Calculated properties

With DFT (r2SCAN), we obtain for monoclinic Ni2PdPt2 [#12] a stiffness matrix element C11 of 278 GPa, a stiffness matrix element C12 of 191 GPa, a stiffness matrix element C13 of 146 GPa, a stiffness matrix element C22 of 287 GPa, a stiffness matrix element C23 of 162 GPa and a stiffness matrix element C33 of 354 GPa. Calculations on tetragonal Pd5GaP [#123] with DFT (r2SCAN) yield a stiffness matrix element C11 of 251 GPa, a stiffness matrix element C12 of 171 GPa, a stiffness matrix element C13 of 127 GPa, a stiffness matrix element C33 of 276 GPa, a stiffness matrix element C44 of 66.5 GPa and a stiffness matrix element C66 of 107 GPa. With r2SCAN+rVV10, we obtain for Sr10Bi4O3 [I4/mmm] a stiffness matrix element C11 of 76.5 GPa, a stiffness matrix element C12 of 29.3 GPa, a stiffness matrix element C13 of 30.2 GPa, a stiffness matrix element C33 of 42.2 GPa, a stiffness matrix element C44 of 25.5 GPa and a stiffness matrix element C66 of 31.6 GPa. With r2SCAN+rVV10, we obtain for monoclinic Ba12P5N2 [#12] a stiffness matrix element C46 of 2.8 GPa. With DFT (r2SCAN), we obtain for anti-B-sesquioxide-type Mg3N2 a stiffness matrix element C46 of 16.1 GPa. With r2SCAN+rVV10, we obtain for C9H8N2O6 [P-1] a stiffness matrix element C11 of 49.3 GPa, a stiffness matrix element C12 of 17.1 GPa, a stiffness matrix element C13 of 10.0 GPa, a stiffness matrix element C22 of 33.1 GPa, a stiffness matrix element C23 of 14.9 GPa and a stiffness matrix element C33 of 16.7 GPa. With DFT (r2SCAN), we obtain for tetragonal YRh4Ge6 [#121] a stiffness matrix element C11 of 251 GPa, a stiffness matrix element C12 of 82.9 GPa, a stiffness matrix element C13 of 97.2 GPa, a stiffness matrix element C33 of 269 GPa, a stiffness matrix element C44 of 67.9 GPa and a stiffness matrix element C66 of 34.0 GPa. Calculations on Ti2Zn2C [R-3m] with DFT (r2SCAN) yield a stiffness matrix element C11 of 230 GPa, a stiffness matrix element C12 of 80.6 GPa, a stiffness matrix element C13 of 56.6 GPa, a stiffness matrix element C33 of 187 GPa, a stiffness matrix element C44 of 25.4 GPa and a stiffness matrix element C14 of 33.2 GPa. Calculations on cubic Ag3Sn2Si3P6 [#217] with DFT (r2SCAN) yield a stiffness matrix element C11 of 110 GPa, a stiffness matrix element C12 of 59.6 GPa and a stiffness matrix element C44 of 52.2 GPa. Calculations on wurtzite-stannite Cu2MgSiSe4 with DFT (r2SCAN) yield a stiffness matrix element C44 of 22.0 GPa, a stiffness matrix element C55 of 22.4 GPa and a stiffness matrix element C66 of 24.1 GPa. With DFT (r2SCAN), we obtain for monoclinic YSc3Se6 [#11] a stiffness matrix element C44 of 42.7 GPa, a stiffness matrix element C55 of 29.3 GPa, a stiffness matrix element C66 of 26.2 GPa, a stiffness matrix element C15 of 7.9 GPa, a stiffness matrix element C25 of -0.3 GPa and a stiffness matrix element C35 of -4.8 GPa. With DFT (r2SCAN), we obtain for triclinic Na3B7O12 [#2] a stiffness matrix element C11 of 134 GPa, a stiffness matrix element C12 of 40.8 GPa, a stiffness matrix element C13 of 11.9 GPa, a stiffness matrix element C22 of 95.0 GPa, a stiffness matrix element C23 of 24.8 GPa and a stiffness matrix element C33 of 69.4 GPa. Calculations on orthorhombic BaSm2NiO5 [#71] with r2SCAN+U yield a stiffness matrix element C11 of 272 GPa, a stiffness matrix element C12 of 58.7 GPa, a stiffness matrix element C13 of 106 GPa, a stiffness matrix element C22 of 256 GPa, a stiffness matrix element C23 of 70.9 GPa and a stiffness matrix element C33 of 244 GPa. With DFT (r2SCAN), we obtain for orthorhombic NpGa4 [#74] a stiffness matrix element C11 of 125 GPa, a stiffness matrix element C12 of 50.0 GPa, a stiffness matrix element C13 of 56.8 GPa, a stiffness matrix element C22 of 140 GPa, a stiffness matrix element C23 of 32.3 GPa and a stiffness matrix element C33 of 159 GPa. With DFT (r2SCAN), we obtain for monoclinic VCoPd [#12] a stiffness matrix element C46 of -12.6 GPa. Calculations on monoclinic Au6ZnGe2 [#12] with DFT (r2SCAN) yield a stiffness matrix element C46 of -9.7 GPa.